Simulation summary

## MgSc₂Zn [Fm3̄m]
BEEF-vdW results
mean atomic volume: 21 Å^3/atom

## Nd₇Pt₃ [P6₃mc]
r²SCAN results
Fermi-level DOS including spin-orbit effects: 1.14 per eV per atom

## Mg2GeO4 [Pnma]
HSE06 results
formation energy: -2.4 eV per atom

## Sr6MnSc(BO3)6 [P-1]
r2SCAN+U results
computed direct band gap: 1.44 eV
computed Eg (with SOC): 1.44 eV

## Cs₂KCdF₅ [Immm]
r²SCAN results
me* along a: 0.48 m_0
electron effective mass along c: 0.51 m_0
electron m* (∥ b): 0.51 m_0

## ScW₂C₃ [P6₃/mmc], (202̄1) surface plane
r²SCAN results
γ_surf: 3.0 J m-2

## Li₃IBr₂ [Imm2]
r2SCAN+rVV10 results
energy above the convex hull: 17 meV/atom
cohesive energy per atom: 3.14 eV per atom
density: 3.17 g/cm^3
formation energy E_f calculated with spin–orbit coupling (SOC): -1.588 eV per atom

## Ca₂Ni₃RhSi₄ [P4̄m2]
r²SCAN results
mean atomic volume: 15 Å^3/atom